Simulation summary

With rVV10, we obtain for H6O2ICl in R3m an elastic constant C44 of 8.25 GPa, a highest zone-centre vibration of the computed cell of 2899 cm⁻¹, an energy of mixing from H3OI and H3OCl in the R3m structure of 6.989 meV/atom and a Poisson's ratio (Hill average) of 0.282.